- LaNi4Cu (polycrystal, Haucke compound): Sommerfeld coefficient (experimental) 31.8 mJ/(mol K²)
- Sm0.77Y0.23S (anomalous low-temperature contribution present): Sommerfeld coefficient (experimental) 14 mJ/(mol K²)
- PuGa3 (R-3m, trigonal (R-3m), approximate value): Sommerfeld coefficient (experimental) 100 mJ/(mol K²)
- NiMn (P4/mmm, L1_0): Sommerfeld coefficient (experimental) 0.62 mJ/(mol K²)
- SnMo6S8 (R-3, Chevrel phase): Sommerfeld coefficient (experimental) 105 mJ/(mol K²)
- Cd (rough value): Sommerfeld coefficient (experimental) 0.711 mJ/(mol K²)
- UPt3: Sommerfeld coefficient (experimental) 400 mJ/(mol K²)
- Ti (zone-refined, resistance ratio 110-145, fit 1.4-4.2 K): Sommerfeld coefficient (experimental) 3.11 mJ/(mol K²)
- PdSc (Pm-3m, CsCl type): Sommerfeld coefficient (experimental) 3.68 mJ/(mol K²)
- K0.9Mo6O17: Sommerfeld coefficient (experimental) 3.9 mJ/(mol K²)
- Ni: Sommerfeld coefficient (experimental) 7.12 mJ/(mol K²)
- LaNi5: Sommerfeld coefficient (experimental) 42.6 mJ/(mol K²)
- Zn (hexagonal): Sommerfeld coefficient (experimental) 0.59 mJ/(mol K²)
- Li: Sommerfeld coefficient (experimental) 1.8 mJ/(mol K²)
- Ti2AlN (MAX phase): Sommerfeld coefficient (experimental) 5.92 mJ/(mol K²)
- PdBi2 (I4/mmm, β): Sommerfeld coefficient (experimental) 7.56 mJ/(mol K²)
- YbPtSb (F-43m, half-Heusler MgAgAs type, C/T extrapolated to 0 K, below antiferromagnetic transition): Sommerfeld coefficient (experimental) 9000 mJ/(mol K²)
- Sc0.757In0.243 (P63/mmc, D0_19, total, including spin-fluctuation enhancement): Sommerfeld coefficient (experimental) 22.3 mJ/(mol K²)
- Sn (white): Sommerfeld coefficient (experimental) 1.8 mJ/(mol K²)
- Nb0.5Zr0.5 (Im-3m, bcc): Sommerfeld coefficient (experimental) 8.3 mJ/(mol K²)
- Re: Sommerfeld coefficient (experimental) 2.2 mJ/(mol K²)
- Ti0.25Nb0.75 (normal state): Sommerfeld coefficient (experimental) 10.22 mJ/(mol K²)
- U3Ni3Sn4 (I-43d, polycrystal, Y3Au3Sb4 type): Sommerfeld coefficient (experimental) 276 mJ/(mol K²)
- PrOs4As12 (skutterudite, approximate, from fit above 10 K in paramagnetic state): Sommerfeld coefficient (experimental) 201 mJ/(mol K²)
- Rb: Sommerfeld coefficient (experimental) 2.44 mJ/(mol K²)
- CeAl3 (hexagonal, limit as T approaches 0 K): Sommerfeld coefficient (experimental) 1600 mJ/(mol K²)
- CeRuSiH (polycrystal, tetragonal): Sommerfeld coefficient (experimental) 26 mJ/(mol K²)
- Fe (α, low temperature): Sommerfeld coefficient (experimental) 5.02 mJ/(mol K²)
- Be: Sommerfeld coefficient (experimental) 0.171 mJ/(mol K²)
- YbIr2Zn20 (Fd-3m, CeCr2Al20 type): Sommerfeld coefficient (experimental) 540 mJ/(mol K²)
- Os (P63/mmc, A3): Sommerfeld coefficient (experimental) 2.35 mJ/(mol K²)
- FePd3 (atomically disordered alloy): Sommerfeld coefficient (experimental) 45.12 mJ/(mol K²)